DFT results

Compound, Space group, System, Method, Result
LuHfN2, R-3m, -, r2SCAN, shear modulus 179 GPa; Young modulus 428 GPa
Cu3AlS4, I-42m, (102) surface, r2SCAN, work function Φ 5.87 eV
HRhS2, Pmn21, +2% biaxial strain in the (010) plane, r2SCAN+D3(BJ), lowest optical-branch frequency at the BZ center (negative for an imaginary mode) 97.39 cm^-1
CrNi2Pt, P4/mmm, -, r2SCAN, logarithmic volume derivative of the magnetic moment 1.71; inverse volume compressibility 200 GPa